Simulation summary

* Ta3Fe7NiPt (P3m1): r2SCAN+DMFT at 600 K with a fixed double counting magnetic ions' share of the states at the poorer edge of the gap by DMFT, taken as 0 if there is no gap or a wide band sets it 0.00 %
* rhombohedral Tl₄CeBi₃S₈ (R-3m): r2SCAN+rVV10 calculated band gap 0.10 eV
* hexagonal NbMoS₄ (P-6m2): r2SCAN+rVV10 states at the Fermi level 0.15 per eV per atom
* orthorhombic Eu₂Si₅N₈ (Pmn2₁): r2SCAN shifted to the HSE06 gap calculated onset above band gap 0.06 eV, onset of direct absorption at 10 per μm 2.84 eV, direct absorption at 589 nm 0.00 per μm, efficiency of an ideal solar cell 0.5 μm thick by direct absorption 11.2 %
* trigonal Fe₂₅Si₉ (P-3): r2SCAN meta-GGA magnetisation 1.70 T, spin polarisation at Fermi level -52 %
* MgCu2Zn9 (P6/mmm): r2SCAN meta-GGA mean Bader basin volume (Mg) 6.4 Å³, mean Bader basin volume (Cu) 13.3 Å³, mean Bader basin volume (Zn) 15.4 Å³
* tetragonal SrRh₂InGe (P4/nmm): r2SCAN meta-GGA interband ε2 (0.5 eV) 48, interband ε2 (0.75 eV) 54, interband ε2 (1 eV) 33, interband ε2 (1.25 eV) 24, interband ε2 (1.5 eV) 25, interband ε2 (2 eV) 16
* Ca2MgSi2 (C2/m): r2SCAN meta-GGA resistivity times mean free path along worst axis 146 ×10⁻¹⁶ Ω m²
* Rh4AuZn5 (P4/mmm): r2SCAN meta-GGA width of hyperbolic range 0.00 eV, mean interband ε2 from 800 to 2500 nm 25
* tetragonal Ba₂HfO₄ (I4/mmm), substitutional potassium impurity at the barium site: DD-RSH-CAM transition level above valence band (+1/0) 1.30 eV, transition level below conduction band (+1/0) 4.79 eV, transition level above valence band (0/-1) 1.74 eV, transition level below conduction band (0/-1) 4.35 eV
* tetragonal Cr₂CoPd₉ (P4/mmm): r2SCAN meta-GGA largest spin moment within a sphere 3.40 μB
* Pd3Cu2In2 (R-3m), +1% biaxial strain in the (0001) plane, other dimensions held: r2SCAN meta-GGA mean distance to the nearest neighbour 2.600 Å, shortest distance from In to its first shell of neighbours 2.643 Å, longest distance from In to its first shell of neighbours 3.376 Å
* cubic LuCu₆O₈I (Fm-3m): r2SCAN meta-GGA magnetic moment 0.25 μB/atom
* cubic Ca₂ZnGa (Fm-3m): HSE06 hybrid DFT lowest optical phonon at the zone centre (negative if imaginary) 71.46 cm⁻¹
* hexagonal Pt₅In (P-62m), substitutional cobalt impurity at the platinum site (next to 3 In and 9 Pt), dopant: Co, 6.67%: HISS density of states within about 0.4 eV of the Fermi level 0.450 states/eV per atom, spin polarisation near the Fermi level -20.64 %, net spin moment of the cell 4.8 μB, largest spin moment on one atom 2.632 μB
* tetragonal FrAgCuPo₂ (I-4m2): OFR2 density of states within about 0.2 eV of the Fermi level 0.432 states/eV per atom